First-principles data

optB88-vdW run on Sn₂CGe (Cm) finished: unit cell volume = 553.2 Å³, number of formula units Z = 6